First-principles data

Within DFT-r2SCAN, cubic YScZn2 intermetallic in Fm-3m is found to have a Sc–Zn nearest-neighbor distance of 2.99 angstrom and an Y–Zn nearest-neighbor distance of 2.99 angstrom. Mg14ZnMnO16 in P4/mmm was studied in r2SCAN+U, where its Mg–O nearest-neighbor distance equals 2.05 angstrom, its Mn–O nearest-neighbor distance equals 2.11 angstrom and its Zn–O nearest-neighbor distance equals 2.11 angstrom. Within DFT-r2SCAN, tetragonal RhLaAsN in P4/nmm is found to have an As–N nearest-neighbor distance of 1.87 angstrom, a La–N nearest-neighbor distance of 2.38 angstrom and a Rh–As nearest-neighbor distance of 2.43 angstrom. orthorhombic La2NiAg3 intermetallic in Pmm2 was studied in DFT-r2SCAN, where its Ni–Ag nearest-neighbor distance equals 2.61 angstrom, its first-neighbor distance r(Ag–Ag) equals 2.71 angstrom, its La–Ni nearest-neighbor distance equals 2.93 angstrom and its La–Ag nearest-neighbor distance equals 3.08 angstrom. Cr2CoGe in F-43m was studied in DFT-r2SCAN, where its Cr–Co nearest-neighbor distance equals 2.54 angstrom, its first-neighbor distance r(Cr–Cr) equals 2.54 angstrom and its Cr–Ge nearest-neighbor distance equals 2.54 angstrom. orthorhombic yttrium gold silicide (Y2Au3Si) in Fmmm was studied in DFT-r2SCAN, where its Au–Si nearest-neighbor distance equals 2.45 angstrom and its Y–Au nearest-neighbor distance equals 3.10 angstrom. RbPtOsO6 in Imma was studied in DFT-r2SCAN, where its Os–O nearest-neighbor distance equals 1.87 angstrom, its Pt–O nearest-neighbor distance equals 1.96 angstrom and its Rb–O nearest-neighbor distance equals 2.95 angstrom. hexagonal Y2O2S in P-3m1 was studied in DFT-r2SCAN, where its Y–O nearest-neighbor distance equals 2.26 angstrom and its Y–S nearest-neighbor distance equals 2.88 angstrom.